First-principles data

With r²SCAN+rVV10, from the optical spectrum, we obtain for InTe₅ in Cm an ωp,intra of 4.92 eV.
Calculations on Ba₃P₁₄ in P2₁/c (600 K) with r2SCAN yield a phonon thermal conductivity along the a axis of 0.53 W/m·K, a lattice thermal conductivity along [010] of 0.41 W/m·K and a lattice thermal conductivity along the c axis of 0.46 W/m·K.
With r2SCAN, we obtain for Ca₃Ni₂O₆ in I4/mmm an antiferromagnetic transition temperature of 186 K, a TMF of 226 K, an energy span of the magnon dispersion of 169 meV, a spin-wave velocity along the fastest direction of 26 km/s and a velocity of the slowest spin waves of 20 km/s.
With r²SCAN with HSE06 band edges, we obtain for a substitutional Fe impurity in diamond cubic Si in Fd3̄m (growth conditions most conducive to defect formation) (remark: further charges may be stable) a formation energy with the Fermi level at midgap of 3.38 eV.
Calculations on V₃Au₂ in I4/mmm with r2SCAN yield a Re εr at 633 nm wavelength of 5.7 and an imaginary part of the dielectric constant at a wavelength of 633 nm of 29.
Calculations on C4H9NOS2 in P-1 with r²SCAN+rVV10 yield an energy above the convex hull of 254 meV/atom, an atomization energy per atom of 3.98 eV atom⁻¹ and a crystal density of 1.53 g cm⁻³.
Calculations on Sr₃Hf₂O₇ in Ccce with r2SCAN (remark: has imaginary modes; without LO-TO splitting) yield a highest Γ-point phonon frequency of 822 1/cm.
Calculations on Mg2Cd3ZnSe6 in P-4m2 with PET-MAD-S 1.6 (machine-learned potential) yield an atomic volume of 26.9 Å³/atom.
Calculations on 12R-Cs₂NaCrF₆ with r²SCAN+U yield a Pugh's ductility index (B/G) of 1.96, a longitudinal wave speed cL of 3.86 km/s, a transverse acoustic velocity of 2.13 km/s, an average sound speed v_avg of 2.37 km/s, a θD of 275 K and a minimal lattice thermal conductivity (k_min) of 0.68 W/m·K.
Calculations on Mg₃WN₄ in Pmn2₁ (600 K) with r2SCAN yield a 50% quantile of the κL-weighted phonon frequency distribution of 71 1/cm and a 90% quantile of the κL-weighted phonon frequency distribution of 221 1/cm.
Calculations on CaZnOS in Cmc21 with r2SCAN (remark: signs depend on the cell's orientation) yield a linear electrooptic coefficient r33 (ionic term) of -0.97 pm/V, a linear electrooptic coefficient r23 (ionic term) of -0.64 pm/V, a linear electrooptic coefficient r51 (ionic term) of 0.38 pm/V, a linear electrooptic coefficient r13 (ionic term) of 0.39 pm/V and a linear electrooptic coefficient r42 (ionic term) of -0.33 pm/V.
With HSE06+D3(BJ), we obtain for In₃Se₄ in R3̄m (-3.6% strain along the [11̄00] axis, no transverse cell relaxation) a near-Fermi-level density of states (DOS, window half-width ≈ 0.2 eV) of 0.146 states/eV per atom, a strain-induced change in total energy of 10.51 meV/atom and a tension-positive uniaxial stress of -4.135 GPa.
With vdW-DF3-opt2, we obtain for Hg₂Sb₃Cl in C2/c a calculated smallest direct gap of 0.82 eV.
Calculations on RhNi₂Al₃(101) surface in P4/mmm (film thickness 13.8 Å) with LDA yield a vacuum work function of 4.55 eV.
Calculations on Nb5B6 in Cmmm with r2SCAN yield a modulus of rigidity of 213 GPa, a Young's modulus (Y) of 511 GPa, a negative ratio of transverse to axial strain of 0.20, a crystal density of 7.40 g cm⁻³, a hydrostatic bulk modulus of 280 GPa and a universal anisotropy index A^U of 0.09.
With r2SCAN, we obtain for Pd8Ge2Se in C2/m an EFG tensor eigenvalue Vzz for Ge of -1.62 ×10²¹ V/m², a quadrupole asymmetry parameter for germanium of 0.29, a Ge quadrupolar coupling magnitude of 7.69 MHz, a Ge NQR frequency ν_NQR (highest line) of 1.27 MHz, an EFG tensor eigenvalue Vzz for Se of 2.77 ×10²¹ V/m² and a quadrupole asymmetry parameter for selenium of 0.24.